Computed values

compound & symmetry & method & result \\
\hline
Sc3Zn3Al2 & Cmcm, no. 63 & r2SCAN & ρλ product along the least favorable axis 22.1 ×10⁻¹⁶ Ω m²; charge-current spin polarization Pj 7 % \\
Fe5Co3 & Immm, no. 71 & r2SCAN & ρλ product along the least favorable axis 13.1 ×10⁻¹⁶ Ω m²; charge-current spin polarization Pj 84 % \\
KEu(NH2)3 & P21/c & r2SCAN & ρλ product along the least favorable axis 212 ×10⁻¹⁶ Ω m²; charge-current spin polarization Pj -43 % \\
La2AuSn8 & P4/mmm & r2SCAN & ρλ product along the least favorable axis 17.3 ×10⁻¹⁶ Ω m² \\
In4GaSn & P4/mmm & r2SCAN & ρλ product along the least favorable axis 7.90 ×10⁻¹⁶ Ω m² \\
LaInBi3 & P21/m, no. 11 & r2SCAN+rVV10 & ρλ product along the least favorable axis 73.1 ×10⁻¹⁶ Ω m² \\
Ti2TaC2 & C2/c, no. 15 & r2SCAN & ρλ product along the least favorable axis 19.4 ×10⁻¹⁶ Ω m² \\
Y2TiIr4Ge3 & P-4m2, no. 115 & r2SCAN & ρλ product along the least favorable axis 46.5 ×10⁻¹⁶ Ω m² \\
Zr3Ag2 & I4/mmm & r2SCAN & ρλ product along the least favorable axis 21.0 ×10⁻¹⁶ Ω m² \\
YRh3Cu2 & P6/mmm, no. 191 & r2SCAN & ρλ product along the least favorable axis 13.4 ×10⁻¹⁶ Ω m² \\
CaPtZn & Pnma, no. 62 & r2SCAN & ρλ product along the least favorable axis 19.7 ×10⁻¹⁶ Ω m² \\
Mg6NiPt5 & Cmmm, no. 65 & r2SCAN & ρλ product along the least favorable axis 15.0 ×10⁻¹⁶ Ω m² \\
HfTi2ZnN & P4/mmm, no. 123 & r2SCAN & ρλ product along the least favorable axis 17.8 ×10⁻¹⁶ Ω m²; charge-current spin polarization Pj -50 % \\
Ba8Rh3S & R-3m & r2SCAN+rVV10 & ρλ product along the least favorable axis 59.9 ×10⁻¹⁶ Ω m²; charge-current spin polarization Pj 15 % \\
TaPd3Pt4 & I4/mmm, no. 139 & r2SCAN & ρλ product along the least favorable axis 26.5 ×10⁻¹⁶ Ω m² \\
BaAlSi & P-6m2, no. 187 & r2SCAN & ρλ product along the least favorable axis 46.7 ×10⁻¹⁶ Ω m² \\